{"formula": "Ba1 Ga1", "sg": "No. 63", "xc": "r2SCAN+SOC", "conventional cell volume [Å³]": 278.2, "number of formula units Z": 4}
{"formula": "Al1 O6 Sc1 W1", "sg": "No. 163", "xc": "BEEF-vdW", "volume of the conventional unit cell (Z = 2) [Å³]": 200.1, "volume per atom [Å³]": 11.12}
{"formula": "As2 Ge1 S2 Te2", "sg": "No. 44", "xc": "PET-OMat-S (machine-learned potential)", "cell volume [Å³]": 384.2, "number of atoms in the cell": 14}
{"formula": "cuprous selenide", "sg": "No. 166", "xc": "GGA-PBEsol", "unit cell volume (hexagonal axes, 18 atoms) [Å³]": 359.1}
{"formula": "Al1 Ga1 Pd1", "sg": "No. 107", "xc": "r²SCAN", "volume of the conventional unit cell [Å³]": 89.86, "number of formula units Z": 2, "volume per atom [Å³]": 14.98}
{"formula": "Cs2FBr", "sg": "R-3m", "xc": "r²SCAN", "unit cell volume (hexagonal axes) [Å³]": 435.4, "number of atoms in the cell": 12, "volume per atom [Å³]": 36.28}
{"formula": "Ag1 Al31 Sn16 Te16", "sg": "No. 3", "xc": "HSEsol", "volume of the unit cell (Z = 1) [Å³]": 1887, "volume per atom [Å³]": 29.49}
{"formula": "Ba4 I5 Sb1", "sg": "No. 12", "xc": "HSE", "cell volume V (Z = 2) [Å³]": 1049}